Computed values

compound; space group; functional; remark; result
LaYNi3; R-3m; GGA-PBE; -; "volume of the unit cell (hexagonal axes) 629.7 Å³; number of atoms in the cell 30"
V2Ga3; C2/m; HSE12; -; "cell volume 141.8 Å³; number of formula units Z 2; volume per atom 14.18 Å³"
SbTe4; P4/mcc; vdW-DF-cx; -; "volume of the conventional unit cell (Z = 2) 316.9 Å³; volume per atom 31.69 Å³"
NiCoMn2Ba2P4; #21; HSE06; -; unit cell volume (Z = 2) 354.0 Å³
ZnGa; #42; GGA-PBE; -; volume of the conventional unit cell (Z = 4) 145.0 Å³
RhPt5Ag4; P4/mmm; GGA-PBEsol; -; "volume of the unit cell (10 atoms) 154.3 Å³; volume per atom 15.43 Å³"
InAl3V2Hf; #42; HSE06; -; "cell volume V (Z = 4) 457.4 Å³; volume per atom 16.34 Å³"
NiYI; #164; r²SCAN+rVV10; -; "unit cell volume 158.5 Å³; number of formula units Z 2"
Zn2Ru4VNb; #123; optPBE-vdW; -; "unit-cell volume 115.0 Å³; number of formula units Z 1"
L10 FeNi; -; GGA-PBEsol; -; volume of the conventional unit cell (Z = 1) 21.51 Å³
Co2BaGe2; #139; r²SCAN; -; cell volume (10 atoms) 201.8 Å³
tetraboron carbide (B4C); #8; r²SCAN+rVV10; -; volume of the unit cell (Z = 6) 216.0 Å³
EuGe2-type calcium disilicide; #164; r²SCAN; -; cell volume V (Z = 1) 64.33 Å³
Ba2GaO3Cl; P4/nmm; r²SCAN; -; unit-cell volume (Z = 2) 248.5 Å³
PdTa7; #200; M06-SX; -; "unit cell volume (8 atoms) 144.0 Å³; volume per atom 18.00 Å³"
CaCoSi; P4/nmm; r²SCAN; -; cell volume V (6 atoms) 109.3 Å³
SrBiBS4; C2/m; MACE-MPA-0 (machine-learned potential); -; "volume of the conventional unit cell 673.2 Å³; number of atoms in the cell 28"
barium bismuth oxide (BaBiO3); #221; r²SCAN; -; "unit cell volume 83.40 Å³; number of formula units Z 1"
Mn2HfSr3O9; #123; r²SCAN; not the ground state; "cell volume V (15 atoms) 181.2 Å³; volume per atom 12.08 Å³"
SmN; Fm-3m; r²SCAN; -; "cell volume (Z = 4) 129.8 Å³; volume per atom 16.22 Å³"
Ga2SeS; #187; PBE+D4; -; "unit-cell volume 180.1 Å³; number of formula units Z 2"
Ta3Ni2Ga; C2/m; r²SCAN; -; "unit-cell volume 1745 Å³; number of formula units Z 20"
Tl2ICl; #225; r²SCAN+rVV10; -; "cell volume 515.2 Å³; number of formula units Z 4; volume per atom 32.20 Å³"
Sc3S4; #65; LDA; -; "cell volume V (Z = 2) 259.5 Å³; volume per atom 18.54 Å³"
CuGd3O6; #148; r²SCAN+U; -; cell volume V (hexagonal axes, 60 atoms) 836.4 Å³
wurtzite GaN; P63mc; GGA-PBEsol; -; conventional cell volume (Z = 2) 45.44 Å³
germanium-II; -; GGA-PBE; -; cell volume (4 atoms) 77.04 Å³
Hf4PbSrBa2O12; #139; GGA-PBE; -; volume of the conventional unit cell (40 atoms) 579.8 Å³
CsNa5As2; Immm; r²SCAN+rVV10; -; volume of the conventional unit cell (16 atoms) 520.5 Å³
RbB3S5; #1; PET-OMat-S (machine-learned potential); -; cell volume (Z = 1) 208.3 Å³
Lu2MgB6; #194; r²SCAN; -; unit cell volume (18 atoms) 192.3 Å³
RuZrBa2O6; #225; SevenNet-0 (machine-learned potential); -; volume of the conventional unit cell (Z = 4) 572.8 Å³